With r2SCAN meta-GGA, we obtain for Sc₂TiGeO₇ in #8 a mean linear thermal expansion coefficient at 300 K of 2.389 10⁻⁶/K, a mean Grüneisen parameter at 300 K of 0.438, a heat capacity at constant pressure at 300 K of 201.0 J/(mol K) and an entropy at 298.15 K of 190.7 J/(mol K).
Experiment gives Bi2O3 (monoclinic, P21/c) a standard entropy of 151.5 J/(mol K) (298 K). With a learned potential, harmonic, on a structure that the potential relaxed and DFT didn't, we obtain for Bi₂O₃ in #14 a ratio of the lowest phonon gap's upper edge to its lower (1 if there is no gap) by a learned potential of 1, a zero-point energy by a learned potential of 44.9 meV per atom and a vibrational entropy at 298 K by a learned potential of 151.0 J/(mol K).
With PBEsol+DMFT, we obtain for Ti₆Al₃C₂N in #182 an electronic heat capacity coefficient γ of 11.54 mJ/(mol K²).
With r2SCAN meta-GGA, we obtain for Au₃SnBi in #14 an energy above hull of 58 meV/atom, a cohesive energy of 3.16 eV/atom, a states at Fermi level of 0.37 per eV per atom, an unenhanced Sommerfeld coefficient of 4.40 mJ/(mol K²), a density of 13.28 g/cm³ and a formation energy with spin-orbit coupling of 0.024 eV/atom.
With r2SCAN meta-GGA, we obtain for SrIr2Zn9 in I41/amd an energy above hull of 0.0 meV/atom, a cohesive energy of 2.74 eV/atom, a states at Fermi level of 0.37 per eV per atom, an unenhanced Sommerfeld coefficient of 10.4 mJ/(mol K²), a density of 9.12 g/cm³ and a formation energy with spin-orbit coupling of -0.295 eV/atom.
Calculations on Co₂Pd₂Pt₃ in #44 with PBEsol+DMFT yield an electronic heat capacity coefficient γ of 134.89 mJ/(mol K²).
With PBEsol+DMFT, we obtain for IrRh2Fe3Pt2 in Fmmm (on the lattice of IrRh2Fe3Co2) an electronic heat capacity coefficient γ of 74.400 mJ/(mol K²).
Calculations on Zr4CuZn in I422 with r2SCAN meta-GGA yield an energy above hull of 18 meV/atom, a cohesive energy of 4.84 eV/atom, a states at Fermi level of 1.20 per eV per atom, an unenhanced Sommerfeld coefficient of 16.98 mJ/(mol K²) and a density of 7.01 g/cm³.
With r2SCAN+rVV10, we obtain for ThPu₂I₆ in #160 an energy above hull of 41 meV/atom, a cohesive energy of 3.80 eV/atom, a states at Fermi level of 0.27 per eV per atom, an unenhanced Sommerfeld coefficient of 5.76 mJ/(mol K²), a density of 7.26 g/cm³ and a formation energy with spin-orbit coupling of -1.259 eV/atom.
With r2SCAN meta-GGA, we obtain for Ni₁₄ZnIn in #38 an energy above hull of 91 meV/atom, a cohesive energy of 4.28 eV/atom, a states at Fermi level of 1.11 per eV per atom, an unenhanced Sommerfeld coefficient of 41.6 mJ/(mol K²) and a density of 9.25 g/cm³.
With r2SCAN meta-GGA, we obtain for Ca₃Au₃Sn₂ in #63 an energy above hull of 91 meV/atom, a cohesive energy of 3.61 eV/atom, a states at Fermi level of 0.55 per eV per atom, an unenhanced Sommerfeld coefficient of 10.32 mJ/(mol K²), a density of 7.93 g/cm³ and a formation energy with spin-orbit coupling of -0.742 eV/atom.
With PET-OMAD-S (machine-learned potential), we obtain for LiNi₂P₂ in #139 a lowest optical phonon at the zone centre (negative if imaginary) of 155.8 cm⁻¹, a mean linear thermal expansion coefficient at 300 K of 13.12 10⁻⁶/K, a mean Grüneisen parameter at 300 K of 1.710, a heat capacity at constant pressure at 300 K of 111.65 J/(mol K) and an entropy at 298.15 K of 124.30 J/(mol K).
With PBEsol+DMFT, we obtain for the (101) RhSn₂ surface in #140 (4.2 Å film) an electronic heat capacity coefficient γ of 5.085 mJ/(mol K²).
With PBEsol+DMFT, we obtain for the (0001) surface of Ti6Sn2O in P-3m1 (9.4 Å film) an electronic heat capacity coefficient γ of 42.462 mJ/(mol K²).
Calculations on Zr₂N in #136 with a learned potential, harmonic, on a structure that the potential relaxed and DFT didn't yield a ratio of the lowest phonon gap's upper edge to its lower (1 if there is no gap) by a learned potential of 1.58, a zero-point energy by a learned potential of 54.4 meV per atom and a vibrational entropy at 298 K by a learned potential of 67.5 J/(mol K).
With r2SCAN meta-GGA, we obtain for TiRu₇O₁₆ in #71 an energy above hull of 22 meV/atom, a cohesive energy of 5.36 eV/atom, a states at Fermi level of 0.31 per eV per atom, an unenhanced Sommerfeld coefficient of 17.5 mJ/(mol K²) and a density of 6.65 g/cm³.
With r2SCAN meta-GGA, we obtain for TaMnP in #11 an energy above hull of 22 meV/atom, a cohesive energy of 5.61 eV/atom, a states at Fermi level of 0.41 per eV per atom, an unenhanced Sommerfeld coefficient of 2.88 mJ/(mol K²), a density of 11.15 g/cm³ and a formation energy with spin-orbit coupling of -0.755 eV/atom.
Calculations on Co₂CuGe₃ in #62 with PET-MAD, harmonic, on a structure that the potential relaxed and DFT didn't yield a ratio of the lowest phonon gap's upper edge to its lower (1 if there is no gap) by a learned potential of 1, a zero-point energy by a learned potential of 34.7 meV per atom and a vibrational entropy at 298 K by a learned potential of 182.4 J/(mol K).
Calculations on EuIrIn₄ in #51 with r2SCAN meta-GGA yield an energy above hull of 5 meV/atom, a cohesive energy of 3.65 eV/atom, a states at Fermi level of 0.41 per eV per atom, an unenhanced Sommerfeld coefficient of 5.76 mJ/(mol K²), a density of 9.44 g/cm³ and a formation energy with spin-orbit coupling of -0.498 eV/atom.
Calculations on Rh₅Zn₂Sn in #139 with r2SCAN meta-GGA yield an energy above hull of 65 meV/atom, a cohesive energy of 4.52 eV/atom, a states at Fermi level of 0.51 per eV per atom, an unenhanced Sommerfeld coefficient of 9.60 mJ/(mol K²), a density of 11.16 g/cm³ and a formation energy with spin-orbit coupling of -0.340 eV/atom.
With r2SCAN meta-GGA, we obtain for Sc₂SiO₅ in #141 a vibrational entropy (50 K) of 4.8 J/(mol K), a vibrational entropy (100 K) of 24.0 J/(mol K), a vibrational entropy (200 K) of 77.6 J/(mol K), a vibrational entropy (298 K) of 127.2 J/(mol K), a vibrational entropy (600 K) of 240.0 J/(mol K) and a vibrational entropy (1000 K) of 334.4 J/(mol K).
With r2SCAN meta-GGA, we obtain for CaInGa in P63mc an energy above hull of 18 meV/atom, a cohesive energy of 3.02 eV/atom, a states at Fermi level of 0.10 per eV per atom, an unenhanced Sommerfeld coefficient of 0.72 mJ/(mol K²) and a density of 5.19 g/cm³.
Calculations on the (110) half-Heusler TaCoSn surface in #216 (4.2 Å film) with PBEsol+DMFT yield an electronic heat capacity coefficient γ of 3.699 mJ/(mol K²).
Calculations on M'-HoTaO₄ with r2SCAN meta-GGA yield a vibrational entropy (50 K) of 8.4 J/(mol K), a vibrational entropy (100 K) of 31.2 J/(mol K), a vibrational entropy (200 K) of 79.2 J/(mol K), a vibrational entropy (298 K) of 120.0 J/(mol K), a vibrational entropy (600 K) of 209.4 J/(mol K) and a vibrational entropy (1000 K) of 282.0 J/(mol K).